Computed values

crystal	space group	case	method	remark	result
monoclinic La3NTe3	C2/m	phosphorus dopant on a nitrogen site (P_N), 1 in 4	DFT (LDA)	-	substitution energy 2.77 eV
tetragonal Ru4CrTa5	P4/mmm	-	DFT (r2SCAN)	-	magnetic moment per atom 0.05 Bohr magnetons per atom
InAl3N4	Cm	holes	HSE06 + SOC	-	maximum PF/τ at 300 K 12 ×10¹⁰ W/(m K² s); maximum PF/τ at 600 K 24 ×10¹⁰ W/(m K² s); maximum PF/τ at 900 K 40 ×10¹⁰ W/(m K² s)
monoclinic Ag4Pd2La3	C2/m	-	DFT (r2SCAN)	-	smallest silver–silver separation d_min 2.73 Å; distance between the nearest palladium and silver atoms 2.76 Å; distance between the nearest lanthanum and palladium atoms 3.10 Å
defect spinel Ti3Zn2O8 (100)	-	Zn-terminated, with TiO4 beneath, from the bulk band edges	DFT (r2SCAN)	-	surface electron affinity (EA) 4.11 eV
monoclinic SrFeBP2O10H2	C2/c	-	r2SCAN+U	-	elastic stiffness C44 49.7 GPa; elastic stiffness C55 48.6 GPa; elastic stiffness C66 51.8 GPa; elastic stiffness C15 4.9 GPa; elastic stiffness C25 -25.7 GPa; elastic stiffness C35 -8.4 GPa
rutile (TiO2)	-	fluorine–vacancy defect pair (F_O–V_O)	hybrid DFT (HSE06)	sensitive to the host's soft mode; F_O–v_O(+3) may not be converged; shallow levels aren't counted	maximum stable charge 3 e
monoclinic C16H16N2O4S	P2_1	-	r2SCAN+rVV10	-	nitrogen 2p occupation number per atom 2.6; occupied N 2p band centre relative to the VBM -4.89 eV; sulfur 3p occupation number per atom 1.5; occupied S 3p band centre relative to the VBM -6.77 eV